Formula; Symmetry; Functional; Remark; Result
NiInGaF₆ (nickel indium gallium fluoride); P312; r²SCAN+U; -; "4s orbital population per Ga atom (occupied states) 0.4; Ga 4s-band center vs. VBM (occupied states) -7.68 eV; 4p orbital population per Ga atom (occupied states) 0.6; Ga 4p-band center vs. VBM (occupied states) -5.67 eV; 2p orbital population per F atom (occupied states) 5.6; F 2p-band center vs. VBM (occupied states) -4.54 eV"
SrYCuTe₃ (strontium yttrium copper telluride); Cmcm; r²SCAN+rVV10; has imaginary modes; "largest imaginary phonon frequency -14 cm⁻¹; frequency of the highest phonon mode 195 cm⁻¹; highest zone-centre LO frequency 195 cm⁻¹"
AuCu₂GeTe₄; P1; SevenNet-0 (machine-learned potential); -; volume 28.2 Å3/atom
SrCu(HF2)F4; P-1; r²SCAN shifted to the HSE06 gap; -; "refractive index extrapolated to infinite wavelength 1.57; electronic contribution to the dielectric constant 2.46; refractive index at a wavelength of 589 nm 1.60; static electronic birefringence 0.254; birefringence at 589 nm 0.285; Abbe number Vd 28"